Calculated properties

At the r²SCAN level, SnSbO4 [I-4m2] shows a volume of the conventional unit cell (Z = 2) of 172.9 Å³.

At the r²SCAN level, rock-salt PbSe [Fm-3m] shows a unit cell volume (8 atoms) of 235.9 Å³.

At the LDA level, HgZn3S2Te2 [P3m1] shows a unit-cell volume of 193.4 Å³ and a number of formula units Z of 1.

According to r²SCAN, MgFeCo [Imma] has a unit-cell volume (Z = 4) of 166.8 Å³.

According to r²SCAN, Sc3Sn intermetallic [P6_3/mmc] has a unit cell volume (Z = 2) of 182.3 Å³.

According to GGA-PBEsol, the lanthanum vanadium oxide LaVO3 [Pm-3m] (remark: not the ground state) has a unit cell volume of 56.66 Å³ and a number of formula units Z of 1.

At the r²SCAN level, Zr2Mn5Sn3 intermetallic [Cm] shows a unit cell volume of 387.0 Å³ and a number of atoms in the cell of 20.

According to N12, TaNi3Al2 [P4/mmm] has a conventional cell volume of 74.03 Å³ and a number of atoms in the cell of 6.